Calculated properties

Crystal  Symmetry  Case  Theory  Remark  Result
La5CuZn4  P4/mmm, no. 123  -  r2SCAN  -  real part of the relative permittivity at 633 nm -3.4; imaginary dielectric function ε_2(633 nm) 20
BaMgRhIn3  Pmma, no. 51  -  r2SCAN  -  electronic DOS at the Fermi energy 0.58 per eV per atom
Si4GeC3  P-43m, no. 215  -  PBEsol  without LO-TO splitting  highest phonon wavenumber at q = 0 (without LO–TO splitting) 650 cm⁻¹
NbRu (101) [P4/mmm]/ZnTe (100) [F-43m] junction  -  -  r2SCAN+rVV10  -  minimum distance across the interface d_min 2.44 Å; interface dipole potential step ΔV 0.67 eV
Ce5ThS6  C2/m, no. 12  -  r2SCAN  -  computed bandgap energy 0.0 eV
C7H7BrN2S  P-1  -  HSE06  -  computed min. direct gap 4.39 eV; computed band gap with SOC 4.32 eV
TaCoIrCu  F-43m  -  r2SCAN + SOC  -  m_L(Co) with spins along the c direction 0.064 Bohr magnetons; orbital moment μ_L of Co for spins parallel to the a axis 0.057 Bohr magnetons
TiNi6In  P4/mmm, no. 123  -  r2SCAN  -  bare conduction-electron plasma energy E_p 3.05 eV; lowest of the three principal unscreened plasma energies 2.77 eV; lowest plasmon excitation energy 13.56 eV; quasi-static Q_LSPR (−ε_1/ε_2) at 633 nm 0.49; percentage of solar radiation absorbed by an opaque slab 35 %; fraction of daylight transmitted by a 10-nm-thick film 17 %
Ti4NbMo3C4  R3m  -  vdW-DF-cx  doubtful: it includes the strain energy of another functional's geometry  ΔE_f -0.5 eV atom⁻¹
Zn0.75Cu0.25O  P63mc, no. 186  disordered solid solution  r2SCAN  -  mean Zn–O NN distance 1.97 Å; mean Cu–O NN distance 1.97 Å
Au2ZnSiS3Se  Cm, no. 8  -  r2SCAN  -  volume 22 Å³/atom
C8H4O4Sn  C2, no. 5  mobile electrons  HSE06 + SOC  -  maximum power factor divided by relaxation time at 300 K 7.6 ×10¹⁰ W/(m K² s); maximum power factor divided by relaxation time at 600 K 12 ×10¹⁰ W/(m K² s); maximum power factor divided by relaxation time at 900 K 14 ×10¹⁰ W/(m K² s)
TlPuSn2Cl8  P-1  119Sn Mössbauer spectrum  r2SCAN  -  isomer shift at Sn nuclei (CaSnO3 or SnO2 standard) 3.94 mm/s; nuclear quadrupole splitting of Sn 1.27 mm/s; Sn-site V_zz -15.2 ×10²¹ V/m²; tin electric field gradient (EFG) asymmetry parameter 0.27
CsK2WF6  P21/c, no. 14  -  r2SCAN+U  -  abs(m_spin) on W (SOC) 1.48 Bohr magnetons; net spin magnetisation including spin-orbit coupling 2.96 μB per formula unit
NaCo4As12  Im-3, no. 204  -  r2SCAN  -  magnetization M 0.1 μB per atom
L12 FeNi3  Pm-3m, no. 221  Ti at infinite dilution  r2SCAN  it replaces Fe  heat of solution ΔH_sol at the solubility limit 0.49 eV; relaxation volume ΔV_rel 2.9 Å³ per solute atom; solute magnetic moment -0.2 Bohr magnetons
magnesium selenate  Cmcm, no. 63  substitutional N impurity at the O site (NO), 8g site at (0.25, 0.47, 0.25)  r2SCAN with HSE06 band edges  further charges may be stable  FWHM at 300 K of the luminescence from hole capture by a centre of charge -1 0.72 eV
Cu3Co3S8  R-3m, no. 166  -  r2SCAN  -  NN Co–S separation 2.24 Å; NN Cu–S separation 2.24 Å
Al(SeO3)2·2H2O  P21/c, no. 14  -  r2SCAN+rVV10  -  ΔE_f -1.3 eV atom⁻¹
Y2ZnAl  P4/mmm, no. 123  -  optB88-vdW  -  ΔE_f -0.4 eV atom⁻¹
TaMo5  P2/m  +2% uniaxial strain along [100]  r2SCAN  without LO-TO splitting  highest phonon wavenumber at q = 0 (without LO–TO splitting) 274 cm⁻¹
Mg6TiO8  Fm-3m, no. 225  substitutional Cl impurity at the O site (ClO), Wyckoff position 24e at (0.23, 0, 0)  r2SCAN with HSE06 band edges  -  (+/0) donor level above the valence band 4.45 eV; (+/0) donor level below the conduction band 1.02 eV
CaSc2Se3  Immm, no. 71  -  r2SCAN  -  occupation n_3d per Sc atom 1.9; mean energy of the filled scandium 3d states measured from the Fermi level -3.15 eV; occupation n_4p per Se atom 5.0; mean energy of the filled selenium 4p states measured from the Fermi level -4.94 eV
CePdPb  P-62m  -  r2SCAN  -  partial DOS of Ce 5d states at E_F per eV and Ce atom 0.39; partial DOS of Ce 4f states at E_F per eV and Ce atom 0.21; partial DOS of Pd 4d states at E_F per eV and Pd atom 0.11; partial DOS of Pb 6s states at E_F per eV and Pb atom 0.036; partial DOS of Pb 6p states at E_F per eV and Pb atom 0.23